intermetallic Ca₃Au₂Al₃ (space group Pnma) by r2SCAN -> cell volume (32 atoms) 747.5 Å³, volume per atom 23.36 Å³
tantalum pentoxide (space group Pmm2) by LDA -> cell volume (14 atoms) 166.8 Å³
Cd₂SnCuS₄ (cadmium tin copper sulfide) (space group Imm2) by r²SCAN+rVV10 -> cell volume 353.0 Å³, number of formula units Z 2, volume per atom 22.07 Å³
CuNb₂S₆ (copper niobium sulfide) (space group P-1) by optPBE-vdW -> cell volume 199.7 Å³, number of atoms in the cell 9
NaTiO2F (space group Pna21) by r2SCAN -> cell volume 222.8 Å³, number of formula units Z 4
AgI₃ (silver iodide) (space group R-3m) by PET-OMAD-S+D3(BJ) (machine-learned potential) -> cell volume (hexagonal axes) 419.6 Å³, number of formula units Z 3
MgHfPd2 (space group Fm-3m) by HSE06 -> cell volume 273.2 Å³, number of formula units Z 4, volume per atom 17.07 Å³
C₁₁H₁₄O₄ (space group P2₁) by r²SCAN+rVV10 -> cell volume 471.0 Å³, number of formula units Z 2
ZrTaNi₂Ge₄ (zirconium tantalum nickel germanide) (space group P4mm) by BEEF-vdW -> cell volume 126.4 Å³, number of atoms in the cell 8
monoclinic barium carbonate by r2SCAN -> cell volume 156.9 Å³, number of atoms in the cell 10, volume per atom 15.69 Å³
Rb2Ni3Te4 (space group Fmmm) by PBE -> cell volume (36 atoms) 1110 Å³
intermetallic MgCd₂Sc₆Zn₃ (space group Cmmm) by PET-MAD-S 1.6 (machine-learned potential) -> cell volume 488.6 Å³, number of formula units Z 2, volume per atom 20.36 Å³
intermetallic Nb₂Co₈NiTa (space group P3m1) by SevenNet-0 (machine-learned potential) -> cell volume (12 atoms) 147.6 Å³, volume per atom 12.30 Å³
intermetallic TiNbRu₂Co₂ (space group Imm2) by HSE12s -> cell volume (12 atoms) 163.3 Å³
In₄Sb₃N (space group P-43m) by AM05 -> cell volume 236.0 Å³, number of atoms in the cell 8
FeGaCl₆ (iron gallium chloride) (space group P2/c) by r²SCAN+U -> cell volume (16 atoms) 488.0 Å³